First-principles data

| formula | space group | method | remark | result |
|---|---|---|---|---|
| Se-As glass (10 at.% As, balance Se) | - | r2SCAN+rVV10 | a learned potential made the glass | isochoric specific heat capacity from harmonic phonons at 500 K 0.312 kJ/(kg K); isochoric specific heat capacity from harmonic phonons at 600 K 0.314 kJ/(kg K) |
| Cu3AsSe4 | P-43m | HSE06 | - | compression modulus 64 GPa |